Computed values

Tm₃YBi₄ [Pm3̄m] by DFT-r2SCAN => unit cell volume (Z = 1) 244.6 Å³
Pd₂ZrPb₃ [Fmm2] by HSEsol => unit cell volume (Z = 4) 514.4 Å³
IrCdBi [F4̄3m] by r2SCAN+rVV10 => unit cell volume 268.9 Å³, number of formula units Z 4, volume per atom 22.41 Å³
Fe₄RuSi₅ [R3̄m] by DFT-r2SCAN => unit cell volume (hexagonal axes) 639.0 Å³, number of formula units Z 6
Cs₂CuRhF₆ [Fm3̄m] by DFT-r2SCAN => unit cell volume 620.6 Å³, number of formula units Z 4
Fe₃GeTe₂ [P6₃/mmc] by DFT-r2SCAN => unit cell volume (Z = 2) 243.1 Å³
TiNb₂Ru₂N₅ [P3m1] by PET-OMAD-S (machine-learned potential) => unit cell volume (Z = 1) 102.0 Å³
Ru2P2S [P21/c] by r2SCAN+rVV10 => unit cell volume (Z = 8) 576.0 Å³, volume per atom 14.40 Å³
KCdInCl₆ [P312] by DFT-r2SCAN => unit cell volume (9 atoms) 265.3 Å³, volume per atom 29.48 Å³
Ni₅MnTi₂O₁₂ [R3] by r2SCANh => unit cell volume (hexagonal axes) 573.0 Å³, number of atoms in the cell 60
MnRhSi [P6̄2m] by DFT-r2SCAN => unit cell volume (9 atoms) 124.3 Å³, volume per atom 13.81 Å³
Ga₄Se₃S [C2/m] by r2SCAN+D3(BJ) => unit cell volume (32 atoms) 762.7 Å³
AlSb by PET-MAD-S 1.6+D3(BJ) (machine-learned potential) => unit cell volume (8 atoms) 232.9 Å³
Pr₅Si₄ [P4₁2₁2] by DFT-PBEsol => unit cell volume (36 atoms) 932.8 Å³
Ag₂Cd₄InGaSe₈ [Amm2] by DFT-HSE06 => unit cell volume (32 atoms) 890.7 Å³
TlYHgF₆ [P312] by DFT-r2SCAN => unit cell volume (9 atoms) 178.2 Å³
Hg4Se3S [P-43m] by Stillinger-Weber (force field) => unit cell volume 218.8 Å³, number of formula units Z 1
CuFe₄VO₈ [C2/m] by r2SCAN+U => unit cell volume (28 atoms) 296.8 Å³, volume per atom 10.60 Å³
Sn₃InO [Pm3̄m] by DFT-r2SCAN => unit cell volume (5 atoms) 115.3 Å³
Sc₂TeSe [P3m1] by DFT (LDA) => unit cell volume 279.5 Å³, number of atoms in the cell 12, volume per atom 23.29 Å³
Nb₁₁Os [Immm] by DFT (LDA) => unit cell volume 404.0 Å³, number of formula units Z 2
MgHg₃S₂Se₂ [R3̄m] by SevenNet-l3i5 (machine-learned potential) => unit cell volume (hexagonal axes) 533.3 Å³, number of formula units Z 3
PtTiTe₂ [P2₁/c] by r2SCAN+rVV10 => unit cell volume (16 atoms) 400.8 Å³, volume per atom 25.05 Å³
TlPb₂Br₅ [I4/mcm] by HSE06+D3 => unit cell volume (Z = 4) 990.4 Å³, volume per atom 30.95 Å³
Ba₂AuNiSb₂ [P6̄m2] by GAM => unit cell volume 192.2 Å³, number of atoms in the cell 6, volume per atom 32.03 Å³
spinel CdY2S4 [Fd-3m] by PET-MAD-S 1.6+D3(BJ) (machine-learned potential) => unit cell volume 1404 Å³, number of atoms in the cell 56
TaW2 [Fd-3m] by MACE-MPA-0 (machine-learned potential) => unit cell volume (24 atoms) 417.1 Å³
MoAu2Al7 [I4/mmm] by DFT-r2SCAN => unit cell volume 337.8 Å³, number of atoms in the cell 20, volume per atom 16.89 Å³
Co₄ZnIn₃ [P4/mmm] by DFT-PBEsol => unit cell volume 109.6 Å³, number of formula units Z 1
LiS [P6₃/mmc] by DFT-r2SCAN => unit cell volume (8 atoms) 130.1 Å³, volume per atom 16.26 Å³
AcLaTl2S4 [P2/m] by DFT-r2SCAN => unit cell volume 243.6 Å³, number of formula units Z 1
LiAlH₄ [Cc] by DFT-r2SCAN => unit cell volume 376.1 Å³, number of atoms in the cell 24